We ran r2SCAN meta-GGA on N-site O complexed with Si-site Al in β-silicon nitride (remark: the host may rearrange around Al_Si–O_N(-2); the host may rearrange around O_N(-1)) and found that its complex binding energy (> 0 is attractive) for (Al_Si-O_N)′′ from Al_Si′ + O_N′ is -0.23 eV. When trigonal K2PdAs2Se6 (No. 147) is calculated with r2SCAN+rVV10, the V/N is 27 Å^3/atom. When rhombohedral Sr3W2O9 (No. 166) is calculated with PET-MAD-S 1.6+D3(BJ) (machine-learned potential), the B0 is 128 GPa. When orthorhombic Ir2InB2 (No. 65) is calculated with r2SCAN meta-GGA, the formation energy is 0.1 eV per atom. When the ZnS–GaAs0.25P0.75 heterointerface grown on Hg0.0625Zn0.9375S(110) is calculated with HSE06 + SOC (remark: this method failed a lab check: barrier for electrons), the CBO (GaAs0.25P0.75 relative to ZnS) is -0.150 eV. We ran r2SCAN+D3(BJ)-ATM on orthorhombic Hg7Cu (No. 69) and found that its average DOS within approximately ±0.2 eV of the Fermi level is 0.335 states/eV per atom. We ran r2SCAN+D3(BJ)-ATM on trigonal NaLiGeF6 (No. 149) (remark: without LO-TO splitting) and found that its highest optical phonon frequency at Γ is 616 cm^-1. We ran r2SCAN meta-GGA on orthorhombic Mg5Pd6Cu (No. 71) (remark: elastically unstable) and found that its stiffness coefficient c44 is 62.7 GPa, its stiffness coefficient c55 is -14.1 GPa and its stiffness coefficient c66 is 63.7 GPa.